Formula & Space group & Case & Functional & Binding energy of the complex for Si$_{\mathrm{Al}}^{+}$ + Ti$_{\mathrm{Al}}^{+}$ → (Si$_{\mathrm{Al}}$–Ti$_{\mathrm{Al}}$)$^{2+}$ (energy released on pairing) [eV] & Binding energy of the complex for Si$_{\mathrm{Al}}^{+}$ + Ti$_{\mathrm{Al}}^{0}$ → (Si$_{\mathrm{Al}}$–Ti$_{\mathrm{Al}}$)$^{+}$ (energy released on pairing) [eV] & Binding energy of the complex for Si$_{\mathrm{Al}}^{+}$ + Ti$_{\mathrm{Al}}^{-}$ → (Si$_{\mathrm{Al}}$–Ti$_{\mathrm{Al}}$)$^{0}$ (energy released on pairing) [eV] & Binding energy of the complex for Si$_{\mathrm{Al}}^{0}$ + Ti$_{\mathrm{Al}}^{-}$ → (Si$_{\mathrm{Al}}$–Ti$_{\mathrm{Al}}$)$^{-}$ (energy released on pairing) [eV] & Binding energy of the complex for Si$_{\mathrm{Al}}^{-}$ + Ti$_{\mathrm{Al}}^{-}$ → (Si$_{\mathrm{Al}}$–Ti$_{\mathrm{Al}}$)$^{2-}$ (energy released on pairing) [eV] \\
\hline
α-Al2O3 & R-3c & Si on Al's site next to Ti on Al's site & r2SCAN & -0.35 & 0.13 & 0.57 & 1.11 & 0.31 \\